First-principles data

1. Cr-Pd-Pt compound CrPd2Pt (space group P4/mmm, tetragonal): r²SCAN width of the hyperbolic region 0.00 eV, average interband dielectric loss factor ε″ over the 800–2500 nm band 50
2. SrMgIr2Ga2 (space group P-3m1): r²SCAN width of the hyperbolic region 0.01 eV, average interband dielectric loss factor ε″ over the 800–2500 nm band 27
3. Cu-Ga-Al compound CuGaAl (space group P4/nmm, tetragonal): r²SCAN width of the hyperbolic region 0.00 eV, average interband dielectric loss factor ε″ over the 800–2500 nm band 23
4. Y-Cu-Au compound YCu3Au2 (space group P6/mmm, hexagonal): r²SCAN width of the hyperbolic region 0.00 eV, average interband dielectric loss factor ε″ over the 800–2500 nm band 34